| Compound | Symmetry | Theory | Result |
|---|---|---|---|
| BiKCs2Cl6 | P21/c | r2SCAN+rVV10 | calculated density 3.49 g/cm³; formation energy ΔEcp relative to the most competing phases 7 meV/atom; cohesive energy per atom 3.24 eV per atom |
| BiCaO3 | Pnma | DFT (r2SCAN) | calculated E_gap 0.00 eV |
| RbTe | Pbam | DFT (r2SCAN) | magnetization M 0.00 μ_B/atom |
| CaS2C2N2 | P-4m2 | DFT (r2SCAN) | calculated density 2.01 g/cm³; formation energy ΔEcp relative to the most competing phases 280 meV/atom; cohesive energy per atom 5.11 eV per atom |